Calculations on hole carriers in CdMg<sub>2</sub>TeSe<sub>2</sub> in Cmc2<sub>1</sub> with r2SCAN + spin-orbit coupling yield a S at carrier concentration 1e+18 cm⁻³ and T = 600 K of 679 μV K⁻¹, a S at carrier concentration 1e+19 cm⁻³ and T = 600 K of 481 μV K⁻¹, a S at carrier concentration 1e+20 cm⁻³ and T = 600 K of 288 μV K⁻¹ and a S at carrier concentration 1e+21 cm⁻³ and T = 600 K of 118 μV K⁻¹.

With HSE06 + spin-orbit coupling, we obtain for AlN/Al0.625Ga0.375N on AlN(10−10) (remark: this method failed a lab check: barrier for holes) a valence-band offset (AlN minus Al<sub>0.625</sub>Ga<sub>0.375</sub>N) of -0.377 eV.

Calculations on holes in DyNiBi in F-43m with r2SCAN + spin-orbit coupling (remark: The undoped crystal's own electrons and holes change the coefficient by 10 μV/K or more up to 10¹⁸ per cm³ at 300 K, up to 10¹⁹ at 600 K and up to 10²⁰ at 900 K, and the second set's often at heavier doping and lower temperature too. Those values, of which some even have their sign reversed, hang on the gap, and on giving electrons and holes the same relaxation time. In the DFT code and without spin-orbit coupling, HSE06 gives these bands a gap of 0.31 eV) yield a S at carrier concentration 1e+18 cm⁻³ and T = 300 K of 384 μV K⁻¹, a S at carrier concentration 1e+19 cm⁻³ and T = 300 K of 251 μV K⁻¹, a S at carrier concentration 1e+20 cm⁻³ and T = 300 K of 96 μV K⁻¹ and a S at carrier concentration 1e+21 cm⁻³ and T = 300 K of 27 μV K⁻¹.

Calculations on Cu<sub>2</sub>Hf in P6/mmm with r2SCAN yield a D(E) averaged from about 0.2 eV below to about 0.2 eV above E<sub>F</sub> of 0.447 states/eV per atom, an average Fermi velocity of 4.753 10⁵ m/s, an unscreened plasma energy averaged over polarisation directions of 4.595 eV, an in-plane Drude plasma frequency of 4.400 eV, a ħω_p,c of 4.960 eV and an orientationally averaged ρλ figure of merit of 13.13 10⁻¹⁶ Ω m².